First-principles data

Crystal	Space group	System	Functional	Remark	Result
tetragonal ordered PtIn<sub>0.5</sub>Ga<sub>0.5</sub>Si	P-4m2	1/1 SL	PBEsol	-	enthalpy of formation -0.53 eV/atom
hexagonal Pt<sub>3</sub>Rh<sub>3</sub>V<sub>2</sub>	P-6m2	-	r2SCAN	-	minimum V–Rh interatomic distance 2.67 Å; minimum V–Pt interatomic distance 2.68 Å
Y2C electride	R-3m	-	r²SCAN+rVV10	-	shear modulus μ 33 GPa; modulus of elasticity in tension 86 GPa
orthorhombic Al<sub>2</sub>GaPAs<sub>2</sub>(100)	Immm	3.6 Å slab	vdW-DF3-opt2	-	surface electron affinity χ 4.82 eV
Ni3V2O8	Cmce	at 600 K	r²SCAN+U	-	median mean free path of heat carriers 31 nm; median velocity of the phonons responsible for heat conduction 3.6 km s⁻¹; median τ<sub>ph</sub> (heat carriers) 8.8 ps
cubic ZnIrHfMg	F-43m	-	r2SCAN	-	minimum Hf–Ir interatomic distance 2.78 Å; minimum Mg–Ir interatomic distance 2.78 Å; minimum Mg–Zn interatomic distance 2.78 Å
tetragonal tristrontium aluminate	I4/mmm	-	r2SCAN	-	vibrational free energy F<sub>vib</sub> at T = 50 K 64 meV per atom; vibrational free energy F<sub>vib</sub> at T = 100 K 63 meV per atom; vibrational free energy F<sub>vib</sub> at T = 200 K 54 meV per atom; vibrational free energy F<sub>vib</sub> at T = 298 K 38 meV per atom; vibrational free energy F<sub>vib</sub> at T = 600 K -48 meV per atom; vibrational free energy F<sub>vib</sub> at T = 1000 K -218 meV per atom
orthorhombic GaBN<sub>2</sub>	Aem2	external pressure of 2 GPa	rev-vdW-DF2	-	hole effective mass m<sub>h</sub>* harmonically averaged over directions 1.134 m_e
triclinic Ge<sub>3</sub>C<sub>3</sub>Sb<sub>2</sub>	P-1	-	r²SCAN+rVV10	-	volume per atom 20.8 Å³ per atom
cotunnite-type barium fluoride	-	-	r2SCAN	-	minimum Ba–F interatomic distance 2.60 Å
PdCo2PtGe2	P3m1	-	PBEsol	-	enthalpy of formation -0.24 eV/atom
orthorhombic cesium tribromide	Pnma	conduction electrons	r²SCAN + spin-orbit coupling	The electrons are so heavy that they may hop rather than move in bands, which the calculation assumes	Seebeck coefficient S at T = 600 K and doping concentration 1e+18 cm⁻³ -795 μV K⁻¹; Seebeck coefficient S at T = 600 K and doping concentration 1e+19 cm⁻³ -597 μV K⁻¹; Seebeck coefficient S at T = 600 K and doping concentration 1e+20 cm⁻³ -398 μV K⁻¹; Seebeck coefficient S at T = 600 K and doping concentration 1e+21 cm⁻³ -196 μV K⁻¹
ScPdCu4	F-43m	-	HSE06	-	volume per atom 13.8 Å³ per atom
orthorhombic Rh<sub>4</sub>Ti<sub>3</sub>Si	Pmma	-	r2SCAN	-	EFG V<sub>zz</sub> (Si) -0.61 ×10²¹ V/m²; EFG asymmetry (Si) 0.67
double perovskite barium gadolinium niobate	I4/m	-	HSE06	-	magnetic moment 0.70 Bohr magnetons per atom
trigonal Mg<sub>2</sub>Ag<sub>3</sub>SbO<sub>6</sub>	P3<sub>1</sub>12	-	r2SCAN	signs depend on the cell's orientation	purely electronic Pockels coefficient r22 0.00 pm/V; purely electronic Pockels coefficient r41 0.00 pm/V
face-centered cubic Al(111) on a tetragonal Li<sub>2</sub>CN<sub>2</sub>(101) substrate	-	-	r²SCAN+rVV10	this method failed a lab check: work of separation	interfacial work of separation 0.452 J/m^2
orthorhombic ZnY<sub>2</sub>BaO<sub>5</sub>	Pnma	-	r2SCAN	-	gravimetric heat capacity (T = 300 K) 0.418 J/(g K)
monoclinic aluminium bromide	C2/m	-	r²SCAN+rVV10	-	m<sub>e</sub>* (15° from [101]) 0.78 m_e; m<sub>e</sub>* (13° from [10−1]) 0.89 m_e; m<sub>e</sub>*[010] 1.2 m_e
tetragonal Ga<sub>2</sub>ZnAgBa	I-4m2	-	PET-MAD-S 1.6 (machine-learned potential)	-	lowest zone-center optical phonon frequency (negative if imaginary) 53.95 cm-1
hexagonal Ga<sub>2</sub>AuCuO<sub>4</sub>	P-6m2	-	r²SCAN with HSE06 band edges	only lower bounds	p-type Fermi-level pinning energy relative to the valence band maximum -0.74 eV; n-type pinning energy below the conduction band minimum 0.76 eV
tetragonal ordered CdSe<sub>0.5</sub>S<sub>0.5</sub>	I-42d	carriers: both	PBEsol, with HSE06's band energies	-	τ<sub>m</sub> (holes) 21 fs; absolute value of the Seebeck coefficient S at p = 10¹⁸ cm⁻³ (p-type, same model) 480 μV K⁻¹; acoustic-phonon contribution to the hole resistivity, to the nearest 5% 5 %; density of states effective mass m*<sub>d</sub> of holes from HSE06 bands 0.94 m_e; ambipolar charge-carrier mobility (μ<sub>amb</sub>) 81 cm²/Vs
orthorhombic Y<sub>2</sub>SSe<sub>2</sub>	Immm	-	r2SCAN	-	mass density 4.378 g cm⁻³; average nearest-neighbor distance 2.798 Å; unit-cell parameter a 3.986 Å; lattice parameter b 5.672 Å; unit-cell parameter c 12.34 Å; average distance from the Y site to its 6 nearest neighbors 2.820 Å
triclinic IrZrYO<sub>6</sub>	P-1	-	r2SCAN	the magnetic order is undecided	largest local moment 0.85 μ_B; J<sub>s</sub> 0.01 T; abs((N_↑ − N_↓)/(N_↑ + N_↓)) at E<sub>F</sub> 10 %